Computed values

formula & space group & theory & remark & result \\
\hline
Rb$_2$Np$_3$ZrO$_{12}$ & R-3m & r2SCAN+U & - & unit cell volume (hexagonal axes) 979.6 Å³; number of atoms in the cell 54 \\
Hf2Al2NbN5 & R-3m & PET-OMat-S (machine-learned potential) & - & unit cell volume (hexagonal axes) 311.8 Å³; number of formula units Z 3 \\
cubic AgTaO$_3$ & - & SCAN+rVV10 & - & unit cell volume (Z = 1) 61.44 Å³; volume per atom 12.29 Å³ \\
Sc2BiTe & C2/m & DFT-PBEsol & - & unit cell volume (8 atoms) 202.6 Å³ \\
LuFeO$_2$(OH)$_2$ & Cc & r2SCAN+U & - & unit cell volume 308.2 Å³; number of atoms in the cell 32; volume per atom 9.630 Å³ \\
SrMn$_2$As$_2$ & P-3m1 & SevenNet-l3i5 (machine-learned potential) & - & unit cell volume 105.8 Å³; number of formula units Z 1; volume per atom 21.16 Å³ \\
Ni$_5$Cu$_2$ & C2/m & DFT-r2SCAN & doubtful & unit cell volume (Z = 2) 150.5 Å³ \\
Nb$_5$MnPt$_4$ & P4/mmm & DFT-r2SCAN & - & unit cell volume 158.7 Å³; number of atoms in the cell 10 \\
Au$_4$CuBi$_4$ & I-42m & DFT-r2SCAN & - & unit cell volume (18 atoms) 436.0 Å³ \\
LiAgB2S4 & I-4 & r2SCANh & - & unit cell volume (Z = 2) 246.7 Å³ \\
Mg$_2$HgZn$_2$Te$_5$ & R3m & DFT (LDA) & - & unit cell volume (hexagonal axes) 913.9 Å³; number of formula units Z 3; volume per atom 30.46 Å³ \\
Cs$_2$LiInCl$_6$ & R-3m & DFT (LDA) & - & unit cell volume (hexagonal axes, 60 atoms) 1527 Å³; volume per atom 25.45 Å³ \\